crystal & space group & system & theory & remark & result \\
\hline
MgRh4Sn6 & #121 & - & r²SCAN & - & shear modulus G 56.8 GPa; E-modulus 147 GPa; Poisson's ratio 0.29; ρ 8.34 g/cm³; bulk modulus B 118 GPa; universal anisotropy index A^U 0.21 \\
CsRbLi4BiSb & Pmm2 & - & sX-LDA & - & computed VBM–CBM gap 0.6 eV \\
Ba3Fe3NbSi2O14 & P321 & at 600 K & r2SCAN+U & - & wavenumber below which modes carry 50% of the heat in a polycrystal with 100 nm grains 49 1/cm; wavenumber below which modes carry 90% of the heat in a polycrystal with 100 nm grains 298 1/cm \\
SrMg5Si3 & #63 & - & r²SCAN & - & mean atoms-in-molecules (AIM) basin volume for Sr 22.5 Å³; mean atoms-in-molecules (AIM) basin volume for Mg 7.1 Å³; mean atoms-in-molecules (AIM) basin volume for Si 48.5 Å³ \\
C16H18N4Na2O12V2 & P-1 & - & HSE & - & computed VBM–CBM gap 2.4 eV \\
Ir2AsP3 & P21 & - & r2SCAN+rVV10 & - & average volume per atom 16 Å^3/atom \\
Li2Cd2O3 & #12 & - & r²SCAN & - & E_above_hull 55 meV/atom; energy of cohesion 3.49 eV/atom; ρ 5.77 g/cm³ \\
olivine-type Mg2GeSe4 & - & interstitial H atom (H_{i}), in the growth that favours it most & r2SCAN with HSE06 band edges & - & formation energy at the VBM for charge state +1 0.24 eV; formation energy at the VBM for charge state 0 2.21 eV; formation energy at the VBM for charge state -1 3.71 eV \\
C2/m Ni3Sn4(100) on Cmcm InPO4(001) & - & - & r2SCAN+rVV10 & - & shortest interatomic distance across the interface 1.87 Å \\
MnIn2F6 & P-1 & - & HSE06+D3 & - & average volume per atom 14 Å^3/atom \\
Sr4AsP2 & #122 & - & r2SCAN+rVV10 & - & volume-normalized absorption cross section of a small nanosphere in water (400–700 nm) 3.2 μm²/μm³; volume-normalized absorption cross section of a small nanosphere in water (700–1350 nm) 13 μm²/μm³ \\
Ba2Pt5Ga4 & Fmmm & - & r²SCAN & - & density of states at the Fermi energy including spin-orbit interaction 0.36 per eV per atom \\
Ca2ZnAl & Cmcm & - & HSE & - & lowest Γ-point phonon frequency excluding acoustic modes (imaginary reported as negative) 81.15 1/cm \\
Ag2GeTe2S & #36 & - & r2SCAN and r2SCAN+rVV10 & - & ε∞ 12.0; ionic dielectric constant 3.42; refr. index 3.46; birefringence Δn 0.268; sub-gap reflectivity R 0.304; αe 30.8 Å³ per formula unit \\
BaAuZn2P & #107 & - & r²SCAN & - & CIELAB lightness 71; CIE a* 1; CIE b* -2; colour coordinate C* (CIELAB) 2 \\
CsCuCo2Cl8 & #148 & - & HSE & - & computed VBM–CBM gap 0.9 eV \\
Ho3CrO6 & R-3 & - & r2SCAN+rVV10 & - & m*_DOS,e 3.50 mₑ; hole density-of-states effective mass 10.59 mₑ; closest approach in energy of the next band to the lowest conduction band in the vicinity of the CBM 0.09 eV; minimum directional electron effective mass 2.42 mₑ; maximum directional electron effective mass 4.02 mₑ; magnitude of the exchange splitting of the conduction band edge 0.37 eV \\
KLiZn3O4 & #8 & - & HSE & - & computed smallest direct gap 3.344 eV \\
Ba3Ga2HfO8 & #164 & hole transport & r2SCAN+SOC & The holes are so heavy that they may hop rather than move in bands, which the calculation assumes & S at carrier concentration 1e+18 cm⁻³ and T = 300 K 724 μV/K; S at carrier concentration 1e+19 cm⁻³ and T = 300 K 526 μV/K; S at carrier concentration 1e+20 cm⁻³ and T = 300 K 329 μV/K; S at carrier concentration 1e+21 cm⁻³ and T = 300 K 143 μV/K \\
BaAgNbSe4 & #11 & - & r2SCAN+rVV10 shifted to the HSE06 gap & - & computed blueshift of the absorption onset from the bandgap 0.09 eV; lowest photon energy with direct absorption coefficient α_dir ≥ 10 μm⁻¹ 2.46 eV; direct absorption coefficient at 589 nm 0.00 per μm; photovoltaic efficiency limit of a 0.5 μm film from direct optical transitions 17.1 % \\
Sc5HfZn4 & #123 & - & r²SCAN & metallic, and in good metals electrons carry most of the heat & ratio of bulk to shear moduli (K/G) 1.57; longitudinal sound velocity 5.17 km s⁻¹; transverse acoustic velocity 3.04 km s⁻¹; average speed of sound 3.37 km s⁻¹; Debye temperature (ΘD) 373 K; κL,min 0.87 W/m-K \\
PtCuAg & #156 & - & r²SCAN & - & volume-normalized absorption cross section of a small nanosphere in water (400–700 nm) 21 μm²/μm³; volume-normalized absorption cross section of a small nanosphere in water (700–1350 nm) 3.5 μm²/μm³ \\
Zr5Au4Al & #123 & - & r²SCAN & - & shear modulus G 38.5 GPa; E-modulus 104 GPa; Poisson's ratio 0.36; ρ 10.8 g/cm³; bulk modulus B 116 GPa; universal anisotropy index A^U 2.5 \\
Cu2MgIn2S5 & Cm & (20-1) surface, ending in half a plane of Cu over S, from the bulk band edges & r²SCAN & - & surface EA 5.3 eV \\
GdUIr2 & P21/m & - & r²SCAN & - & density of electronic states at εF 0.67 per eV per atom \\
a-Zr10.6Ta9Al8.7Hf5O66.7 & - & - & r2SCAN+rVV10 & a learned potential made the glass & cv (harmonic, 100 K) 0.145 J/(g K); cv (harmonic, 150 K) 0.225 J/(g K); cv (harmonic, 200 K) 0.290 J/(g K); cv (harmonic, 250 K) 0.340 J/(g K); cv (harmonic, 300 K) 0.378 J/(g K); cv (harmonic, 400 K) 0.427 J/(g K) \\
CuAsSe & #60 & - & r²SCAN & - & vib. free energy (50 K) 28 meV/atom; vib. free energy (100 K) 23 meV/atom; vib. free energy (200 K) 1 meV/atom; vib. free energy (298 K) -31 meV/atom; vib. free energy (600 K) -175 meV/atom; vib. free energy (1000 K) -424 meV/atom \\
SrCaSb2As2 & #6 & - & r2SCAN+rVV10 & - & shear modulus G 26.6 GPa; E-modulus 66.5 GPa; Poisson's ratio 0.25; ρ 5.31 g/cm³; bulk modulus B 42.8 GPa; universal anisotropy index A^U 0.55 \\
TaWCo8Cu2 & #115 & 1 + 1 superlattice & r²SCAN & doubtful: a missing or small moment may come from starting with too little spin, or none & 589 nm reflectivity 60.33 %; real refractive index (589 nm) 3.441; real refractive index (193 nm) 1.144 \\
Ag9Si2O8(NO3) & #1 & - & r²SCAN & - & elastic tensor component C24 10.6 GPa; elastic tensor component C25 -1.0 GPa; elastic tensor component C26 -10.1 GPa; elastic tensor component C34 18.3 GPa; elastic tensor component C35 -0.5 GPa; elastic tensor component C36 -15.2 GPa \\
GaSb(110)–Re3B interface & - & - & r2SCAN with HSE06 band edges & this method failed its lab check & barrier height ΦBn 0.18 eV; barrier height ΦBp 0.35 eV \\
La2Ag2O2TeSe & #99 & N-for-O substitution (N_{O}), in the growth that favours it most & r2SCAN with HSE06 band edges & - & defect formation energy at mid-gap 1.72 eV \\